Computed values

- Rh2Zr3Cd (space group Fmmm), on the lattice of Rh2CdIn3: PET-MAD-S 1.6 (machine-learned potential) min. optical phonon freq. at Γ (imag. as negative) -110.4 1/cm
- In₃Al₂AsSb₄ (space group R3m), ε_biax = +2% in the (101̄0) plane, all other strains zero: PBEsol min. optical phonon freq. at Γ (imag. as negative) 28.32 1/cm
- Hg4ZnSeTe4 (space group R3m): PBEsol min. optical phonon freq. at Γ (imag. as negative) 16.56 1/cm
- AgHgInSe3 (space group Cm): PBEsol min. optical phonon freq. at Γ (imag. as negative) 21.54 1/cm
- MoRe₈ (space group I4/mmm): PET-OMat-S (machine-learned potential) min. optical phonon freq. at Γ (imag. as negative) -117.5 1/cm
- Ga2NAs (space group P-4m2): PBEsol min. optical phonon freq. at Γ (imag. as negative) 59.27 1/cm
- Cs2PbZn2Se4 (space group C2/m), on the lattice of Cs2PbZn2S4: PBEsol min. optical phonon freq. at Γ (imag. as negative) 50.14 1/cm, average high-frequency dielectric constant 7.139, directionally averaged long-wavelength refractive index 2.672
- AuIn2 (space group Fm-3m), -1.6% uniaxial strain along [111]: PBEsol min. optical phonon freq. at Γ (imag. as negative) 117.0 1/cm
- NaLi₂As (space group Fm3̄m), lattice fixed to that of NaLi₂Sb: PBEsol (remark: doubtful) min. optical phonon freq. at Γ (imag. as negative) 98.15 1/cm, average high-frequency dielectric constant 9.675, directionally averaged long-wavelength refractive index 3.111
- TiVSi (space group P4/nmm), +2% axial strain in the [100] direction: r2SCAN min. optical phonon freq. at Γ (imag. as negative) 167.3 1/cm
- 1T-PtS₂: HSE06+D3 min. optical phonon freq. at Γ (imag. as negative) 326.8 1/cm
- Sr2ZnPbTe4 (space group P2/m): PET-OMAD-S (machine-learned potential) min. optical phonon freq. at Γ (imag. as negative) -33.23 1/cm
- NiCu₂Sn₂ (space group P6̄m2): PET-OMat-S (machine-learned potential) min. optical phonon freq. at Γ (imag. as negative) 87.48 1/cm
- Sn₃S₂Se₄ (space group P3̄m1), (0001) biaxial strain, ε = +1.5%: r²SCAN+D3(BJ) min. optical phonon freq. at Γ (imag. as negative) 19.79 1/cm
- HfCuZn₄ (space group P6/mmm): MACE-MPA-0 (machine-learned potential) min. optical phonon freq. at Γ (imag. as negative) 61.87 1/cm
- AlGeSb (space group P3̄m1): PBEsol min. optical phonon freq. at Γ (imag. as negative) 40.81 1/cm
- NbTiMn₄ (space group F4̄3m), lattice fixed to that of HfTiMn₄: r2SCAN (remark: doubtful) min. optical phonon freq. at Γ (imag. as negative) 166.8 1/cm
- InAl₄PAs₄ (space group R3m): r2SCAN min. optical phonon freq. at Γ (imag. as negative) 43.55 1/cm, average high-frequency dielectric constant 8.592, directionally averaged long-wavelength refractive index 2.931
- LiSnGaF6 (space group P312): r2SCAN min. optical phonon freq. at Γ (imag. as negative) 85.85 1/cm, average high-frequency dielectric constant 2.666, directionally averaged long-wavelength refractive index 1.633, Δn (n_e − n_o) 0.027
- rhombohedral perovskite KNbO₃: r2SCAN min. optical phonon freq. at Γ (imag. as negative) 185.2 1/cm, average κ_L at 300 K 9.423 W m-1 K-1, basal-plane (⊥ c) lattice thermal conductivity at T = 300 K 9.782 W m-1 K-1, c-axis lattice thermal conductivity at 300 K 8.706 W m-1 K-1, average κ_L at 300 K (isotopically pure) 9.482 W m-1 K-1; vs measured: KNbO3 (orthorhombic, Amm2): thermal conductivity = 4 W/(m K)
- PtTe (space group R-3m), +1.6% biaxial strain in the (0001) plane: HSE06+D3(BJ) min. optical phonon freq. at Γ (imag. as negative) 94.31 1/cm
- Hf2V3Co (space group R-3m), -2% uniaxial strain along [11-20]: r2SCAN min. optical phonon freq. at Γ (imag. as negative) 105.4 1/cm
- Ag₂InGaF₆ (space group C2/m): HSE06 min. optical phonon freq. at Γ (imag. as negative) -43.75 1/cm
- ScNbCo₄ (space group F4̄3m): MACE-MPA-0 (machine-learned potential) min. optical phonon freq. at Γ (imag. as negative) 97.03 1/cm